Calculated properties

* RbNaMgO2 (rubidium sodium magnesium oxide) (C2/c): DFT-r2SCAN conventional cell volume 316.3 Å³, number of formula units Z 4, volume per atom 15.81 Å³
* InSb (indium antimonide) (Cmcm): DFT-PBEsol conventional cell volume 648.7 Å³, number of formula units Z 12
* PtNaPS4 (I4/mcm): DFT-HSE06 conventional cell volume 686.5 Å³, number of atoms in the cell 28
* Sr3Nb2S7 (strontium niobium sulfide) (C2/m): DFT-r2SCAN conventional cell volume 568.8 Å³, number of formula units Z 2, volume per atom 23.70 Å³